First-principles data

r2SCAN+rVV10 run on HgI₆In₂Pa [R3, rhombohedral] finished: 5f orbital population per Pa atom (occupied states) = 1.8, Pa 5f-band center vs. VBM (occupied states) = -0.87 eV, 5p orbital population per I atom (occupied states) = 5.2, I 5p-band center vs. VBM (occupied states) = -2.70 eV
r2SCAN meta-GGA run on Sc3Zr2N4 [C2/m], (31-2) surface finished: specific surface energy = 1.4 J/m^2
HSE06 hybrid DFT run on BaLu₂O₄ [Pnma, orthorhombic], V_O center, Wyckoff position 4c at (0.07, 0.25, 0.57) (remark: further charges may be stable) finished: ε(+/2+) − Ev = 2.95 eV, Ec − ε(+/2+) = 1.77 eV, ε(0/+) − Ev = 4.01 eV, Ec − ε(0/+) = 0.71 eV
HSE06 hybrid DFT run on O₆Pt₃Zn [Cmmm, orthorhombic], (001) surface plane, a half-occupied layer of Pt₂O₂ termination above ZnPtO₄, from the bulk band edges finished: VBM depth below vacuum = 6.4 eV
r2SCAN meta-GGA run on Ag₄CdSr [Cmmm, orthorhombic], (041) surface plane finished: work function Φ = 3.4 eV
r2SCAN+rVV10 run on CaRb₂Se₂ [Ibam, orthorhombic] finished: density-of-states mass of conduction electrons = 0.33 m_0, effective density of states for electrons at T = 300 K = 4.8e+18 cm⁻³, energy distance from the lowest conduction band to the next = 1.36 eV, hole effective mass = 1.7 m_0, DOS effective mass m*_DOS (holes) = 2.1 m_0, hole effective density of states (Nv) at 300 K = 7.7e+19 cm⁻³
r2SCAN+rVV10 run on Br₁₁Na [P1̄, triclinic] finished: hole effective mass along a direction 24° from [011̄] = 1.1 m_0, hole effective mass at 17 degrees from the direction perpendicular to the bc plane = 3.0 m_0, hole effective mass along a direction 10° from [011] = 10 m_0
r2SCAN meta-GGA run on LaYAgZn [F-43m] finished: bare intraband plasma frequency ħω_p = 3.86 eV, energy of the lowest plasmon mode = 5.25 eV, −ε′/ε″ (633 nm) = 0.25, solar energy absorption of an opaque layer = 42 %, T_vis of a 10 nm film = 37 %, mean imaginary part of the interband dielectric function from 800 to 2500 nm = 33
r2SCAN+U run on MoO₆Sr₂Yb [P2₁/c, monoclinic] finished: distance to the convex hull = 0.0 meV per atom, D_calc = 6.56 g/cm3
r2SCAN+rVV10 run on PS₂ [P2₁, monoclinic], (212̄) surface plane finished: specific surface energy = 0.2 J/m^2
r2SCAN meta-GGA run on Ag₆BaSr₅ [Cmmm, orthorhombic] finished: mean Bader atomic volume of barium = 29.3 Å³, mean Bader atomic volume of strontium = 21.6 Å³, mean Bader atomic volume of silver = 37.7 Å³
HSE06 hybrid DFT run on delta′-O₃SiSr [P2₁/c, monoclinic], V_Si center, 4e Wyckoff site, (x, y, z) = (0.16, 0.09, 0.41) finished: ε(+/2+) − Ev = 0.73 eV, Ec − ε(+/2+) = 5.77 eV, ε(0/+) − Ev = 1.20 eV, Ec − ε(0/+) = 5.31 eV, ε(-/0) − Ev = 1.87 eV, Ec − ε(-/0) = 4.63 eV
HSE06 hybrid DFT run on TlBiVCl6 [P-31c] finished: theoretical smallest direct gap = 3.17 eV, theoretical band gap including spin-orbit coupling = 2.12 eV
r2SCAN meta-GGA run on CrMn2Ru3 [C2/c] finished: electric field gradient Vzz at Cr = 1.65 ×10²¹ V/m², EFG asymmetry (Cr) = 0.19, absolute value of the nuclear quadrupole coupling constant of chromium = 5.99 MHz, frequency of the uppermost Cr NQR line = 3.01 MHz, electric field gradient Vzz at Mn = 1.38 ×10²¹ V/m², EFG asymmetry (Mn) = 0.50
r2SCAN meta-GGA run on Pd₂SnSr [Pnma, orthorhombic] finished: color coordinate L* = 77, redness (a*) = -2, b* = 2, CIELAB chroma = 3
r2SCAN+U run on cubic perovskite F₃MnTl (remark: without LO-TO splitting) finished: highest Γ-point phonon frequency = 380 1/cm
r2SCAN meta-GGA run on BaZn2Si2 [I4/mmm] finished: one-dimensional r.m.s. amplitude of vibration of barium atoms at 298 K = 0.087 Å, one-dimensional r.m.s. amplitude of vibration of zinc atoms at 298 K = 0.102 Å, one-dimensional r.m.s. amplitude of vibration of silicon atoms at 298 K = 0.086 Å
r2SCAN with HSE06's shift run on amorphous Ge14Ag12Te55Se19 (remark: a learned potential made the glass) finished: n(1550 nm) = 4.348
r2SCAN meta-GGA run on Al₉Cu₂Y₃ [Immm, orthorhombic] finished: ε′(633 nm) = 1.5, Im(ε) at 633 nm = 30
HSE06 hybrid DFT run on Tl2BaSnTe4 [Pnma] finished: theoretical band gap Eg = 1.3 eV
r2SCAN meta-GGA run on FMo₂O₇Tm [P2/c, monoclinic] finished: dNN(Mo–O) = 1.71 Å, dNN(Tm–F) = 2.11 Å
r2SCAN+rVV10 run on BrLa₂Tc₂ [P6₃/mmc, hexagonal] finished: La 5d partial density of states at the Fermi level per eV per La atom = 0.55, La 4f partial density of states at the Fermi level per eV per La atom = 0.045, Tc 4d partial density of states at the Fermi level per eV per Tc atom = 0.34, Br 4p partial density of states at the Fermi level per eV per Br atom = 0.018
r2SCAN+rVV10 run on AsCl₆HgLi [C2, monoclinic] finished: mh* along [101] = 1.6 m_0, mh* along [101̄] = 3.3 m_0, hole mass along the b-axis = 3.5 m_0
r2SCAN meta-GGA run on CsInO2 [I-42d] finished: average Bader charge of Cs = 0.83 e, average Bader charge of In = 1.82 e, average Bader charge of O = -1.33 e
r2SCAN0 run on Ga₃InP₄ [P3m1, trigonal] finished: theoretical band gap Eg = 2.6 eV
r2SCAN+U and HSE06 run on MgMn₂O₁₂Si₄ [C2, monoclinic] (remark: signs depend on the cell's orientation) finished: d14 = -0.4 pC/N, d16 = 2.2 pC/N, d21 = 1.0 pC/N, d22 = 1.7 pC/N, d23 = -0.7 pC/N, d25 = -2.1 pC/N
r2SCAN meta-GGA run on Ca₄CdO₅ [C2/m, monoclinic] finished: E_f = -2.8 eV atom⁻¹
r2SCAN meta-GGA run on interface between Ti₂AlC and zinc oxide (0001̄) finished: γ_int = -3.48 J/m^2
WC run on As₂NbSi₂Zr [P4mm, tetragonal], using the TiNbSi₂As₂ cell parameters finished: DOS within ~0.2 eV of EF = 0.266 states/eV per atom
HSE06 hybrid DFT run on AsHgLaO [P4/nmm, tetragonal] finished: softest optical mode frequency at q = 0 (negative if unstable) = 33.65 1/cm
HSE06 hybrid DFT run on DyLi₃Sb₂ [P3̄m1, trigonal], valence-band holes finished: Seebeck coefficient α for a doping density of 1e+18/cm³ at 900 K = -7 uV/K, Seebeck coefficient α for a doping density of 1e+19/cm³ at 900 K = 30 uV/K, Seebeck coefficient α for a doping density of 1e+20/cm³ at 900 K = 123 uV/K
r2SCAN meta-GGA run on FeMo₅Ta₆ [Immm, orthorhombic] finished: largest spin magnetic moment in an atom-centered sphere = 1.64 μB